First-principles data

r2SCAN+rVV10 run on CsTl2Bi2Cl9 (P-3m1) finished: number of electrons in occupied 5p states per Cs atom = 6.0, barycentre of the filled part of the Cs 5p band referenced to the valence band edge E_v = -7.05 eV, number of electrons in occupied 6s states per Tl atom = 2.0, barycentre of the filled part of the Tl 6s band referenced to the valence band edge E_v = -3.82 eV, number of electrons in occupied 6p states per Tl atom = 0.6, number of electrons in occupied 6s states per Bi atom = 2.0
DFT-PBEsol run on cubic CaAg₂In (No. 225), at 6 GPa finished: atomic volume = 19.2 A^3/atom